DFT results

KBiS2 (R-3m) by r2SCAN+rVV10 → electron effective mass for density of states calculations 0.44 m0, m*_e along the lightest axis 0.20 m0, maximum directional electron effective mass 2.81 m0, energy separation to the next conduction band at the CBM 1.40 eV, hole DOS mass 13.50 m0, effective hole mass m_h* along the direction of smallest mass 1.17 m0
Ba2CaWO6 (Fm-3m) by r2SCAN → electron effective mass for density of states calculations 2.25 m0, m*_e along the lightest axis 0.88 m0, maximum directional electron effective mass 0.88 m0, energy separation to the next conduction band at the CBM 1.26 eV, hole DOS mass 8.05 m0, effective hole mass m_h* along the direction of smallest mass 2.52 m0
spinel Lu2MgSe4 by r2SCAN+rVV10 → electron effective mass for density of states calculations 0.38 m0, m*_e along the lightest axis 0.40 m0, maximum directional electron effective mass 0.40 m0, energy separation to the next conduction band at the CBM 0.54 eV, hole DOS mass 2.06 m0, effective hole mass m_h* along the direction of smallest mass 0.89 m0
TlCuHfSe3 (Cmcm) by r2SCAN → electron effective mass for density of states calculations 1.21 m0, m*_e along the lightest axis 0.24 m0, maximum directional electron effective mass 4.35 m0, energy separation to the next conduction band at the CBM 0.14 eV, hole DOS mass 1.30 m0, effective hole mass m_h* along the direction of smallest mass 0.24 m0
indium(I) bromide (Fm-3m) by r2SCAN+rVV10 → electron effective mass for density of states calculations 0.70 m0, m*_e along the lightest axis 0.28 m0, maximum directional electron effective mass 0.28 m0, energy separation to the next conduction band at the CBM 2.08 eV, hole DOS mass 0.69 m0, effective hole mass m_h* along the direction of smallest mass 0.29 m0
Ag3AuBr4 (P-42m) by r2SCAN → electron effective mass for density of states calculations 0.24 m0, m*_e along the lightest axis 0.23 m0, maximum directional electron effective mass 0.29 m0, energy separation to the next conduction band at the CBM 3.09 eV, hole DOS mass 1.99 m0, effective hole mass m_h* along the direction of smallest mass 1.12 m0
ZnAl2GeO6 (R3) by r2SCAN → electron effective mass for density of states calculations 0.35 m0, m*_e along the lightest axis 0.35 m0, maximum directional electron effective mass 0.39 m0, energy separation to the next conduction band at the CBM 3.10 eV, hole DOS mass 4.40 m0, effective hole mass m_h* along the direction of smallest mass 1.90 m0
silver bromide (P4/nmm) by r2SCAN → electron effective mass for density of states calculations 0.26 m0, m*_e along the lightest axis 0.26 m0, maximum directional electron effective mass 0.30 m0, energy separation to the next conduction band at the CBM 4.11 eV, hole DOS mass 1.95 m0, effective hole mass m_h* along the direction of smallest mass 1.23 m0; vs experiment: AgBr (Fm-3m): electron mass = 0.289 m_e (polaron mass, cyclotron resonance), hole mass = 0.79 m_e (single crystal, polaron mass; one of two values from band anisotropy, cyclotron resonance)
CaSnAsBr3 (P3m1) by r2SCAN+rVV10 → electron effective mass for density of states calculations 0.33 m0, m*_e along the lightest axis 0.12 m0, maximum directional electron effective mass 5.69 m0, energy separation to the next conduction band at the CBM 2.43 eV, hole DOS mass 2.06 m0, effective hole mass m_h* along the direction of smallest mass 0.49 m0
beta-zirconium nitride iodide by r2SCAN+D4 → electron effective mass for density of states calculations 2.77 m0, minimum CB to CB+1 separation ΔE_min around the CBM 1.23 eV, m*_e along the lightest axis 0.57 m0, energy separation to the next conduction band at the CBM 1.28 eV, hole DOS mass 1.65 m0, closest approach in energy of the top valence band to the next lower band around the VBM 0.00 eV
beta-sodium gallate by r2SCAN → electron effective mass for density of states calculations 0.37 m0, m*_e along the lightest axis 0.36 m0, maximum directional electron effective mass 0.39 m0, energy separation to the next conduction band at the CBM 3.74 eV, hole DOS mass 4.59 m0, effective hole mass m_h* along the direction of smallest mass 1.89 m0
aluminum monoxycarbide (Pmc21) by r2SCAN → electron effective mass for density of states calculations 0.35 m0, m*_e along the lightest axis 0.27 m0, maximum directional electron effective mass 0.44 m0, energy separation to the next conduction band at the CBM 0.63 eV, hole DOS mass 2.76 m0, effective hole mass m_h* along the direction of smallest mass 0.30 m0
layered lithium niobite by r2SCAN → electron effective mass for density of states calculations 5.53 m0, m*_e along the lightest axis 2.08 m0, maximum directional electron effective mass 6.85 m0, energy separation to the next conduction band at the CBM 0.00 eV, hole DOS mass 0.81 m0, effective hole mass m_h* along the direction of smallest mass 0.54 m0
SbI3Cl8 (P-1) by r2SCAN+rVV10 → electron effective mass for density of states calculations 3.65 m0, m*_e along the lightest axis 2.12 m0, maximum directional electron effective mass 4.84 m0, energy separation to the next conduction band at the CBM 0.70 eV, hole DOS mass 5.30 m0, effective hole mass m_h* along the direction of smallest mass 1.73 m0
wurtzite zinc telluride by r2SCAN → electron effective mass for density of states calculations 0.116 m0, m*_e along the lightest axis 0.10 m0, maximum directional electron effective mass 0.13 m0, energy separation to the next conduction band at the CBM 0.22 eV, hole DOS mass 1.21 m0, effective hole mass m_h* along the direction of smallest mass 0.678 m0; vs experiment: ZnTe (cubic (Td), F-43m): electron mass = 0.12 m_e (single crystal); ZnTe (zincblende, F-43m): hole mass = 0.6 m_e
zinc phosphorus triselenide (R-3) by r2SCAN+rVV10 → electron effective mass for density of states calculations 0.25 m0, m*_e along the lightest axis 0.15 m0, maximum directional electron effective mass 0.73 m0, energy separation to the next conduction band at the CBM 0.87 eV, hole DOS mass 3.19 m0, effective hole mass m_h* along the direction of smallest mass 0.46 m0
HgPSe2S (P-1) by r2SCAN → electron effective mass for density of states calculations 0.63 m0, m*_e along the lightest axis 0.26 m0, maximum directional electron effective mass 1.34 m0, energy separation to the next conduction band at the CBM 0.56 eV, hole DOS mass 1.50 m0, effective hole mass m_h* along the direction of smallest mass 0.26 m0
CrSBr (Pmmn) by r2SCAN+rVV10 → electron effective mass for density of states calculations 3.46 m0, m*_e along the lightest axis 0.23 m0, maximum directional electron effective mass 33.4 m0, energy separation to the next conduction band at the CBM 0.00 eV, hole DOS mass 0.87 m0, effective hole mass m_h* along the direction of smallest mass 0.50 m0
MoAsTeSe (P-3m1) by r2SCAN+D4 → electron effective mass for density of states calculations 3.27 m0, minimum CB to CB+1 separation ΔE_min around the CBM 0.00 eV, m*_e along the lightest axis 0.64 m0, energy separation to the next conduction band at the CBM 0.00 eV, hole DOS mass 1.56 m0, closest approach in energy of the top valence band to the next lower band around the VBM 0.45 eV
LiAl7Si2N10 (P21) by r2SCAN → electron effective mass for density of states calculations 0.43 m0, m*_e along the lightest axis 0.34 m0, maximum directional electron effective mass 1.27 m0, energy separation to the next conduction band at the CBM 0.56 eV, hole DOS mass 11.00 m0, effective hole mass m_h* along the direction of smallest mass 5.21 m0
BaCaSn (Pnma) by r2SCAN+rVV10 → electron effective mass for density of states calculations 0.38 m0, m*_e along the lightest axis 0.15 m0, maximum directional electron effective mass 0.78 m0, energy separation to the next conduction band at the CBM 0.63 eV, hole DOS mass 2.14 m0, effective hole mass m_h* along the direction of smallest mass 0.57 m0
Mn2Ga2S5 (P-3m1) by r2SCAN → electron effective mass for density of states calculations 0.28 m0, m*_e along the lightest axis 0.22 m0, maximum directional electron effective mass 0.56 m0, energy separation to the next conduction band at the CBM 0.37 eV, hole DOS mass 1.82 m0, effective hole mass m_h* along the direction of smallest mass 0.70 m0
ZnWN2 (R3m) by r2SCAN+rVV10 → electron effective mass for density of states calculations 1.80 m0, m*_e along the lightest axis 0.28 m0, maximum directional electron effective mass 0.72 m0, energy separation to the next conduction band at the CBM 2.22 eV, hole DOS mass 0.52 m0, effective hole mass m_h* along the direction of smallest mass 0.46 m0
Sr2LaH7 (Immm) by r2SCAN+rVV10 → electron effective mass for density of states calculations 2.60 m0, m*_e along the lightest axis 0.59 m0, maximum directional electron effective mass 4.31 m0, energy separation to the next conduction band at the CBM 1.89 eV, hole DOS mass 0.57 m0, effective hole mass m_h* along the direction of smallest mass 0.42 m0